Computed values

* Tl3PaSn2S6 (space group C2/m): r2SCAN + spin-orbit coupling valence spin splitting 0.00 meV, valence spin splitting coefficient α 0.00 eV Å, conduction spin splitting 0.00 meV, conduction spin splitting coefficient α 0.00 eV Å
* potassium cerium magnesium selenide (K2CeMgSe4) (space group P2/m, no. 10): r2SCAN + spin-orbit coupling valence spin splitting 0.00 meV, valence spin splitting coefficient α 0.00 eV Å, conduction spin splitting 0.00 meV, conduction spin splitting coefficient α 0.00 eV Å
* K2PbSeS (space group P2_1/m, no. 11): r2SCAN + spin-orbit coupling valence spin splitting 0.00 meV, valence spin splitting coefficient α 0.00 eV Å, conduction spin splitting 0.00 meV, conduction spin splitting coefficient α 0.00 eV Å
* barium bismuth selenide (BaBi2Se4) (space group Cmcm, no. 63): r2SCAN + spin-orbit coupling valence spin splitting 0.00 meV, valence spin splitting coefficient α 0.00 eV Å, conduction spin splitting 0.00 meV, conduction spin splitting coefficient α 0.00 eV Å
* magnesium indium aluminum selenide (MgInAlSe4) (space group I-4, no. 82): r2SCAN + spin-orbit coupling valence spin splitting 0.00 meV, conduction spin splitting 0.00 meV, conduction spin splitting coefficient α 0.05 eV Å
* silver tin fluoride (AgSnF5) (space group C2/c, no. 15): r2SCAN + spin-orbit coupling valence spin splitting 0.00 meV, valence spin splitting coefficient α 0.00 eV Å, conduction spin splitting 0.00 meV, conduction spin splitting coefficient α 0.00 eV Å
* BaHCl (space group P4/nmm, no. 129): r2SCAN + spin-orbit coupling valence spin splitting 0.00 meV, valence spin splitting coefficient α 0.00 eV Å, conduction spin splitting 0.00 meV, conduction spin splitting coefficient α 0.00 eV Å
* Ra2ScO3F (space group I4mm, no. 107): r2SCAN + spin-orbit coupling valence spin splitting 8 meV, conduction spin splitting 0.00 meV
* Sc2Ti2O5S2 (space group I4/mmm, no. 139): r2SCAN + spin-orbit coupling valence spin splitting 0.00 meV, valence spin splitting coefficient α 0.00 eV Å, conduction spin splitting 0.00 meV, conduction spin splitting coefficient α 0.00 eV Å
* KSi2O3N (space group P6_322, no. 182): r2SCAN + spin-orbit coupling valence spin splitting 9 meV, conduction spin splitting 0.00 meV
* Cu2ZnSiTe3S (space group Cm, no. 8): r2SCAN + spin-orbit coupling valence spin splitting 25 meV, valence spin splitting coefficient α 0.43 eV Å, conduction spin splitting 16 meV, conduction spin splitting coefficient α 0.51 eV Å
* C34H22N2S6 (space group P-1, no. 2): r2SCAN + spin-orbit coupling valence spin splitting 0.00 meV, valence spin splitting coefficient α 0.00 eV Å, conduction spin splitting 0.00 meV, conduction spin splitting coefficient α 0.00 eV Å
* Li2TlCuCl4 (space group Cmcm): r2SCAN + spin-orbit coupling valence spin splitting 0.00 meV, valence spin splitting coefficient α 0.00 eV Å, conduction spin splitting 0.00 meV, conduction spin splitting coefficient α 0.00 eV Å
* Li2SrNiH8 (space group P-3m1): r2SCAN + spin-orbit coupling valence spin splitting 0.00 meV, valence spin splitting coefficient α 0.00 eV Å, conduction spin splitting 0.00 meV, conduction spin splitting coefficient α 0.00 eV Å
* cesium chloride (CsCl5) (space group C2/m, no. 12): r2SCAN + spin-orbit coupling valence spin splitting 0.00 meV, valence spin splitting coefficient α 0.00 eV Å, conduction spin splitting 0.00 meV, conduction spin splitting coefficient α 0.00 eV Å
* C11H19N4O4P (space group P-1): r2SCAN + spin-orbit coupling valence spin splitting 0.00 meV, valence spin splitting coefficient α 0.00 eV Å, conduction spin splitting 0.00 meV, conduction spin splitting coefficient α 0.00 eV Å
* AsHSe2 (space group P-1, no. 2): r2SCAN + spin-orbit coupling valence spin splitting 0.00 meV, valence spin splitting coefficient α 0.00 eV Å, conduction spin splitting 0.00 meV, conduction spin splitting coefficient α 0.00 eV Å
* C15H18O5 (space group P2_1, no. 4): r2SCAN + spin-orbit coupling valence spin splitting 0.00 meV, conduction spin splitting 0.00 meV
* BaCdAs2O7 (space group P-1, no. 2): r2SCAN + spin-orbit coupling valence spin splitting 0.00 meV, valence spin splitting coefficient α 0.00 eV Å, conduction spin splitting 0.00 meV, conduction spin splitting coefficient α 0.00 eV Å
* C10H13NaO9 (space group P-1): r2SCAN + spin-orbit coupling valence spin splitting 0.00 meV, valence spin splitting coefficient α 0.00 eV Å, conduction spin splitting 0.00 meV, conduction spin splitting coefficient α 0.00 eV Å
* C15H10F3N5O2 (space group P-1): r2SCAN + spin-orbit coupling valence spin splitting 0.00 meV, valence spin splitting coefficient α 0.00 eV Å, conduction spin splitting 0.00 meV, conduction spin splitting coefficient α 0.00 eV Å
* C8H12Ag2N4O6S (space group C2/c, no. 15): r2SCAN + spin-orbit coupling valence spin splitting 0.00 meV, valence spin splitting coefficient α 0.00 eV Å, conduction spin splitting 0.00 meV, conduction spin splitting coefficient α 0.00 eV Å
* rubidium sodium gold hydride (RbNaAuH3) (space group P6_3/mmc, no. 194): r2SCAN + spin-orbit coupling valence spin splitting 0.00 meV, valence spin splitting coefficient α 0.00 eV Å, conduction spin splitting 0.00 meV, conduction spin splitting coefficient α 0.00 eV Å
* potassium copper oxide (KCuO) (space group I4/mmm, no. 139): r2SCAN + spin-orbit coupling valence spin splitting 0.00 meV, valence spin splitting coefficient α 0.00 eV Å, conduction spin splitting 0.00 meV, conduction spin splitting coefficient α 0.00 eV Å
* NH4PbI3 (space group Pnma, no. 62): r2SCAN + spin-orbit coupling valence spin splitting 0.00 meV, valence spin splitting coefficient α 0.00 eV Å, conduction spin splitting 0.00 meV, conduction spin splitting coefficient α 0.00 eV Å
* LaBO3 (space group P-1, no. 2): r2SCAN + spin-orbit coupling valence spin splitting 0.00 meV, valence spin splitting coefficient α 0.00 eV Å, conduction spin splitting 0.00 meV, conduction spin splitting coefficient α 0.00 eV Å
* In12Ga4Rh2O15 (space group Pmn21): r2SCAN + spin-orbit coupling valence spin splitting 2 meV, conduction spin splitting 0.00 meV, conduction spin splitting coefficient α 0.05 eV Å
* barium strontium plutonium oxide (BaSrPuO6) (space group P312, no. 149): r2SCAN + spin-orbit coupling valence spin splitting 99 meV, valence spin splitting coefficient α 0.27 eV Å, conduction spin splitting 15 meV
* potassium cadmium bromide (K2CdBr4) (space group P2_1, no. 4): r2SCAN + spin-orbit coupling valence spin splitting 6 meV, valence spin splitting coefficient α 0.09 eV Å, conduction spin splitting 0.00 meV
* CsSb4O6I (space group P6/mmm, no. 191): r2SCAN + spin-orbit coupling valence spin splitting 0.00 meV, valence spin splitting coefficient α 0.00 eV Å, conduction spin splitting 0.00 meV, conduction spin splitting coefficient α 0.00 eV Å
* Ba3CeTh2P6 (space group C2/m): r2SCAN + spin-orbit coupling valence spin splitting 0.00 meV, valence spin splitting coefficient α 0.00 eV Å, conduction spin splitting 0.00 meV, conduction spin splitting coefficient α 0.00 eV Å